With DFT-r2SCAN, we obtain for SrCaTi2O6 (I-42m) (remark: doubtful: two programs disagree under PBEsol) a formation energy from the elements of -3.48 eV per atom.
With r2SCAN + spin-orbit coupling, we obtain for valence-band holes in intermetallic Na$_2$CdSn (P6$_3$/mmc) (remark: The undoped crystal's own electrons and holes change the coefficient by 10 μV/K or more up to 10²⁰ per cm³ at 300 K, up to 10²⁰ at 600 K and up to 10²⁰ at 900 K, and the second set's often at heavier doping and lower temperature too. Those values, of which some even have their sign reversed, hang on the overlap, and on giving electrons and holes the same relaxation time. r2SCAN can close a real gap) a Seebeck coefficient at 900 K and a carrier concentration of 1e+18 cm⁻³ of 4 μV/K, a Seebeck coefficient at 900 K and a carrier concentration of 1e+19 cm⁻³ of 7 μV/K, a Seebeck coefficient at 900 K and a carrier concentration of 1e+20 cm⁻³ of 30 μV/K and a Seebeck coefficient at 900 K and a carrier concentration of 1e+21 cm⁻³ of 71 μV/K.
With DFT-r2SCAN, we obtain for intermetallic Ta$_5$Ru$_6$Ga (Immm) an ω$_p$ of 3.67 eV, a Fermi-surface rms average of v$_F$ of 3.21 ×10⁵ m/s, a bulk resistivity × electron mean free path of 13.0 ×10⁻¹⁶ Ω m², a lowest free-carrier plasma energy of 2.34 eV, an ω$_p$,max of 4.54 eV and a resistivity scaling figure of merit ρλ for the best axis of 8.99 ×10⁻¹⁶ Ω m².
With DFT-r2SCAN, we obtain for palladium silicide (Pd$_3$Si) (Pnma) (at 300 K) a median mean free path of heat-carrying phonons of 11 nm, a median speed of heat-carrying phonons of 2.0 km/s and a median relaxation time τ of the heat carriers of 5.2 ps.
With DFT-r2SCAN, we obtain for half-Heusler MnPdSb (F-43m) an interband part of Im ε(ω) at a photon energy of 3 eV of 13 and an interband part of Im ε(ω) at a photon energy of 5 eV of 9.4.
With r2SCAN with HSE06 band edges, we obtain for Cl on O's site in RbTiO(PO4) (Pna21) (site 4a at 0.22 0.55 0.68) an unpaired electron count at charge +1 of 0.00 and an unpaired electron count at charge 0 of 1.
Calculations on intermetallic LaY$_2$Co$_6$ (P6/mmm) with DFT-r2SCAN (remark: metallic, and in good metals electrons carry most of the heat) yield a B/G of 2.23, a v$_l$ of 4.82 km/s, a transverse wave speed c$_T$ of 2.55 km/s, an average acoustic velocity of 2.85 km/s, a θ$_{Debye}$ of 322 K and a theoretical minimum κ$_L$ of 0.80 W m-1 K-1.
Calculations on Ti4VZn (C2/m) with DFT-r2SCAN yield a Ti 3d partial density of states at the Fermi level per eV per Ti atom of 0.70, a V 3d partial density of states at the Fermi level per eV per V atom of 0.45 and a Zn 3d partial density of states at the Fermi level per eV per Zn atom of 0.016.